First-principles data

Calculations on BC8 Sn with GFN1-xTB (tight binding) yield a unit cell volume (16 atoms) of 479.7 Å³.
With vdW-DF2, we obtain for MnCoNi4 [Pmm2] a unit cell volume (Z = 1) of 72.36 Å³.
Calculations on CaPtCuSi2 [I-4m2] with HSE06 yield a unit cell volume (10 atoms) of 168.6 Å³ and a volume per atom of 16.86 Å³.
Calculations on Nb4GeSe8 [C2/m] with r²SCAN+rVV10 yield a unit cell volume of 562.2 Å³ and a number of atoms in the cell of 26.
Calculations on InBiNb2O8 [I-4] with CHGNet 0.3.0+D3(BJ) (machine-learned potential) yield a unit cell volume of 304.2 Å³ and a number of atoms in the cell of 24.
With r²SCAN+rVV10, we obtain for LaPtAu [C2/m] a unit cell volume (12 atoms) of 269.8 Å³.
Calculations on PtNi3Al4 [Im-3m] with rMS-RPBEl yield a unit cell volume (Z = 2) of 202.6 Å³.
Calculations on Cs2SrCdCl6 [Fm-3m] with PBEsol+D3 yield a unit cell volume (40 atoms) of 1239 Å³.
With r²SCAN+rVV10, we obtain for Sn3TaSe6Te2 [P2/m] a unit cell volume (Z = 1) of 327.8 Å³ and a volume per atom of 27.31 Å³.
With r²SCAN+rVV10, we obtain for TlAc3O6 [Cmc2_1] a unit cell volume of 726.8 Å³ and a number of atoms in the cell of 40.
With GGA-PBE, we obtain for ordered Ge0.25Si0.75 [C2] a unit cell volume (16 atoms) of 306.7 Å³.
Calculations on Ca4GeTe3S2 [P1] with LDA yield a unit cell volume (10 atoms) of 262.7 Å³ and a volume per atom of 26.27 Å³.